When Cs3Ag2PbF9 [P-3m1] is calculated with r2SCAN meta-GGA, the absolute local spin moment on Ag including SOC is 0.28 Bohr magnetons.
When K3CeAc2Se6 [C2/m] is calculated with r²SCAN+rVV10, the absolute local spin moment on Ce including SOC is 1.01 Bohr magnetons and the net spin moment μS from a spin-orbit calculation is 0.99 μB per formula unit.
When Co3Ir2 [P2/c] is calculated with r2SCAN meta-GGA, the absolute local spin moment on Co including SOC is 2.03 Bohr magnetons, the absolute local spin moment on Ir including SOC is 0.38 Bohr magnetons and the net spin moment μS from a spin-orbit calculation is 6.46 μB per formula unit.
We ran r2SCAN meta-GGA on EuTl3 [Pm-3m] and found that its absolute local spin moment on Eu including SOC is 6.87 Bohr magnetons.
When CaHgUBr6 [P-31c] is calculated with r²SCAN+rVV10, the absolute local spin moment on U including SOC is 1.79 Bohr magnetons and the net spin moment μS from a spin-orbit calculation is 1.87 μB per formula unit.
We ran r2SCAN meta-GGA on Mg3FePt12 [P4/mmm] and found that its absolute local spin moment on Fe including SOC is 3.52 Bohr magnetons.
We ran r²SCAN+rVV10 on Cs3Y2USe6 [C2/m] and found that its absolute local spin moment on U including SOC is 2.56 Bohr magnetons.
We ran r²SCAN+rVV10 on Nb3IBr7 [P3m1] and found that its absolute local spin moment on Nb including SOC is 0.18 Bohr magnetons.